Computed values

Rb<sub>3</sub>Lu(BO<sub>3</sub>)<sub>2</sub> (space group P-3m1, no. 164)
functional: r2SCAN
2p orbital population per B atom (occupied states): 1.1
occupied B 2p band centre relative to the VBM: -4.23 eV
2p orbital population per O atom (occupied states): 5.0
occupied O 2p band centre relative to the VBM: -2.58 eV

Ti8C4O3 (space group C2/m)
functional: r2SCAN
density: 5.03 g/cm^3
ΔE vs. competing phases: 39 meV/atom
cohesive energy (E<sub>coh</sub>): 6.81 eV per atom
Fermi-level density of states: 0.42 per eV per atom

ZrSi<sub>2</sub>(001) on top of NdNbO<sub>4</sub>(010)
functional: r2SCAN+rVV10
remark: this method failed a lab check: work of separation
work of separation per unit area: 1.06 J/m^2

double perovskite SFMO (space group I4/mmm, no. 139)
functional: BEEF-vdW
net magnetic moment μ: 0.40 Bohr magnetons per atom
experimental value: saturation moment per atom = 0.3 μB (double perovskite, polycrystal, reduced by Fe/Mo antisite disorder)